{"formula": "ScLu2TaO7", "sg": "Cmcm", "xc": "PBEsol", "unit cell volume (44 atoms) [Å³]": 538.1}
{"formula": "Ca2As", "sg": "Pnma", "xc": "PBE", "unit cell volume [Å³]": 326.5, "number of formula units Z": 4, "volume per atom [Å³]": 27.21}
{"formula": "Ga₅AlP₆", "sg": "R3", "xc": "PET-OMat-S (machine-learned potential)", "unit cell volume (hexagonal axes, 36 atoms) [Å³]": 752.4}
{"formula": "HfSnS₃Te", "sg": "P3m1", "xc": "rev-vdW-DF2", "unit cell volume [Å³]": 149.2, "number of atoms in the cell": 6}
{"formula": "KMo₄O₃N₃", "sg": "P4̄m2", "xc": "PBE", "unit cell volume (11 atoms) [Å³]": 134.4}
{"formula": "Fe₇Co", "sg": "Im3̄m", "xc": "r2SCAN", "unit cell volume (16 atoms) [Å³]": 184.6, "volume per atom [Å³]": 11.54}
{"formula": "ramsdellite TiO₂", "xc": "PBEsol", "unit cell volume [Å³]": 135.4, "number of atoms in the cell": 12}
{"formula": "W₂Mo", "sg": "Fmmm", "xc": "PBEsol", "unit cell volume [Å³]": 187.1, "number of formula units Z": 4}
{"formula": "Ba₂UTaS₆", "sg": "R3̄m", "xc": "r2SCAN+rVV10", "unit cell volume (hexagonal axes, Z = 6) [Å³]": 1533}
{"formula": "Zr₂Fe₃Co", "sg": "R3̄m", "xc": "r2SCAN", "unit cell volume (hexagonal axes) [Å³]": 266.0, "number of formula units Z": 3}
{"formula": "alpha-Ta2C", "sg": "P-3m1", "xc": "HSE06", "unit cell volume (Z = 1) [Å³]": 41.23}
{"formula": "Pb₃ZnTe₄", "sg": "Cmmm", "xc": "PET-MAD-S 1.6 (machine-learned potential)", "unit cell volume (16 atoms) [Å³]": 514.6}